rhombohedral Ca4SiGe (R-3m, No. 166) by PET-OMAD-S (machine-learned potential) → frequency of the lowest Γ-point optical mode (negative values denote imaginary frequencies) 91.91 cm⁻¹, direction-averaged CLTE at 300 K 28.11 10⁻⁶/K, heat-capacity-weighted average of the mode Grüneisen parameters at 300 K 2.458, isobaric heat capacity at 300 K 151.38 J/(mol K), third-law entropy at 298.15 K 209.16 J/(mol K)